First-principles data

Crystal, Symmetry, Case, Functional, Remark, Result
Pd2Cu3Au, P4/mmm, -, r²SCAN, -, bare intraband plasma frequency ħω_p 5.89 eV; smallest eigenvalue of the unscreened plasma frequency tensor 5.83 eV; plasmonic quality factor −ε1/ε2 at 633 nm 0.63; solar absorptance of an opaque sample 32 %; VLT (10 nm film) 29 %; spectral width of the hyperbolic regime 0.00 eV
CaCuAs, P6_3/mmc, at 300 K, r²SCAN, -, lattice thermal conductivity κL 5.5 W/(m·K); monoisotopic lattice thermal conductivity 5.6 W/(m·K); lattice contribution to the thermal conductivity with 100 nm grains 3.9 W/(m·K); phonon thermal diffusivity 2.8 mm²/s; constant-volume heat capacity 1.99 MJ/(m³ K); heat-capacity-weighted anharmonic linewidth-to-frequency ratio in percent 1.4
film of tetragonal CuAl2(211) on monoclinic ScAl3N4(010) [wurtzite (11-20)], -, -, r²SCAN+rVV10, -, shortest nearest-neighbor distance across the interface 1.84 angstrom; interface dipole barrier 1.23 eV
film of orthorhombic MgB4(001) on monoclinic MnPS3(001), -, -, r²SCAN+rVV10, -, work of separation per unit area 0.719 J m⁻²; shortest nearest-neighbor distance across the interface 1.92 angstrom; interface dipole barrier -0.557 eV
rock-salt BaS, Fm-3m, K on Ba's site, r²SCAN+rVV10 with HSE06 band edges, further charges may be stable, "spectral width of the emission at T = 300 K (e⁻ capture, initial q = 0) 0.37 eV"
SrZrN2, R-3m, -, r²SCAN, -, shear modulus G 117 GPa; Young's modulus E 283 GPa
TmIr3B2, P6/mmm, -, r²SCAN+SOC, "The undoped crystal's own electrons and holes change the coefficient by 10 μV/K or more up to 10²¹ per cm³ at 300 K, up to 10²¹ at 600 K and up to 10²¹ at 900 K, and the second set's often at heavier doping and lower temperature too. Those values, of which some even have their sign reversed, hang on the overlap, and on giving electrons and holes the same relaxation time. r2SCAN can close a real gap. In the DFT code and without spin-orbit coupling, HSE06 gives these bands no gap", undoped electrical conductivity over relaxation time along the a axis at 300 K 190 ×10¹⁸ per Ω m s; undoped electrical conductivity over relaxation time along the a axis at 600 K 180 ×10¹⁸ per Ω m s; undoped electrical conductivity over relaxation time along the a axis at 900 K 180 ×10¹⁸ per Ω m s; c-axis electrical conductivity per relaxation time σ/τ of the undoped material at 300 K 680 ×10¹⁸ per Ω m s; c-axis electrical conductivity per relaxation time σ/τ of the undoped material at 600 K 710 ×10¹⁸ per Ω m s; c-axis electrical conductivity per relaxation time σ/τ of the undoped material at 900 K 720 ×10¹⁸ per Ω m s
Rb2Al2Si3O10, Fdd2, at 300 K, r²SCAN, -, frequency below which phonons contribute 50% of κL 221 cm^-1; frequency below which phonons contribute 90% of κL 565 cm^-1
"C49-TiSi2 deposited on Si(110), with In segregation", -, -, r²SCAN, -, areal energy density of the interface 1.27 J m⁻²
Zr5Ga2C3, R-3m, -, r²SCAN, -, 11 component of the elastic stiffness tensor in Voigt notation 311 GPa; 12 component of the elastic stiffness tensor in Voigt notation 77.6 GPa; 13 component of the elastic stiffness tensor in Voigt notation 75.2 GPa; 33 component of the elastic stiffness tensor in Voigt notation 249 GPa; 44 component of the elastic stiffness tensor in Voigt notation 96.7 GPa; 14 component of the elastic stiffness tensor in Voigt notation 0.5 GPa
LaAuOTe, Cmme, -, r²SCAN shifted to the HSE06 gap, -, refractive index extrapolated to infinite wavelength 2.87; optical dielectric constant 8.26; n(589 nm) 3.30; long-wavelength refractive-index anisotropy 0.117; birefringence at 589 nm 0.281; lowest photon energy with direct absorption coefficient α_dir ≥ 1 μm⁻¹ 2.19 eV
Rb2PtO2, I4/mmm, -, r²SCAN, -, magnetic moment 0.00 μB per atom
PuAl4, Imma, -, r²SCAN, -, DOS(EF) (with SOC) 0.79 per eV per atom
Pb2LaUS6, R3, -, r²SCAN+rVV10, -, largest spin magnetic moment in an atom-centered sphere 1.20 μ_B
RbUWO6, Imma, -, r²SCAN+U, -, W 5d PDOS per atom integrated over occupied states 2.9; occupied W 5d band centre relative to the VBM -5.14 eV; O 2p PDOS per atom integrated over occupied states 4.8; occupied O 2p band centre relative to the VBM -3.11 eV
GeAs4Se7, P-3m1, -, HSE06+SOC, -, equilibrium electron-hole pair density of the undoped crystal at 600 K 1.1e+17 cm^-3; equilibrium electron-hole pair density of the undoped crystal at 900 K 1.8e+18 cm^-3
PdCrTe4, P2/m, -, r²SCAN+rVV10, -, magnetic moment 0.00 μB per atom
diamond-cubic germanium, -, C(Ge)-H(i) pair, HSE, -, spin magnetic moment in the 0 charge state 1 μ_B; spin magnetic moment in the -1 charge state 0 μ_B
NaSrFeF6, P212121, -, HSE, -, calculated Eg 5.34 eV
VCuZn2, P4/mmm, -, r²SCAN, -, nearest-neighbour bond length d(Cu–Zn) 2.55 angstrom; shortest V–V distance 2.70 angstrom
Ga2GeS4, Cccm, -, r²SCAN, -, mean Bader basin volume V_Bader of Ge 18.9 Å3; mean Bader basin volume V_Bader of Ga 11.7 Å3; mean Bader basin volume V_Bader of S 26.0 Å3
Fe19Si12O48, P-1, -, r²SCAN+U+rVV10, -, largest atomic magnetic moment 4.00 μ_B; magnetisation μ0M 0.03 T; energetic preference for ferromagnetism over the lowest-lying alternative ordering -60 meV per magnetic atom
C6H6NNaO3S, P2_1/c, -, r²SCAN+rVV10, -, shear modulus G 7.5 GPa; Young's modulus E 19.3 GPa; Poisson ratio (ν) 0.29; D_calc 1.72 g/cm³; incompressibility K 12.9 GPa; universal anisotropic index 1.8
K2NaInP2, Ibam, at 300 K, r²SCAN+rVV10, -, phonon frequency below which 50% of the heat is carried for a grain size of 100 nm 51 cm^-1; phonon frequency below which 90% of the heat is carried for a grain size of 100 nm 145 cm^-1
Nb6PdPt, Pm-3, -, DFT-LDA, doubtful: it includes the strain energy of another functional's geometry, E_form -0.28 eV atom⁻¹
CsK2Br3, P-3m1, -, HSE, -, E_form -1.93 eV atom⁻¹
Ba2Ga3Si2, C2/m, -, r²SCAN, -, "ħω_p 3.25 eV; rms Fermi velocity ⟨v_F²⟩^(1/2) 4.89 ×10⁵ m/s; resistivity–mean free path product (ρλ) 24.0 ×10⁻¹⁶ Ω m²; ωp,min 2.03 eV; maximum plasma frequency 3.77 eV; product of resistivity and electron mean free path along the most favourable axis 18.0 ×10⁻¹⁶ Ω m²"
BaCaMnTe3, Pnma, -, r²SCAN+rVV10, -, high-frequency edge of the phonon DOS 224 cm^-1; mean phonon frequency 105 cm^-1; θD (from mean phonon frequency) 202 K; largest phonon band gap 34 cm^-1; vibrational zero-point energy 19.6 meV atom⁻¹; cv at 298 K 0.237 kJ/(kg K)
TiMnRhSn, F-43m, -, DFT-LDA, -, E_form -0.49 eV atom⁻¹
Sr2UP2O10, C2/m, -, r²SCAN, -, direction-averaged hole mass mh (harmonic mean) 3.037 mₑ
Mg2Rh5BeB2, P4/mbm, -, r²SCAN, -, "optical dielectric constant (real part, 633 nm) -2.7; dielectric loss factor ε″ at 633 nm wavelength 14"
actinium phosphide, Fm-3m, -, r²SCAN+rVV10, -, B0 71 GPa